Within RPA, on RPBE's structures, 1T-titanium diselenide(0001) surface (P-3m1, #164) is found to have an adsorption energy of OH in the RPA of 1.92 eV.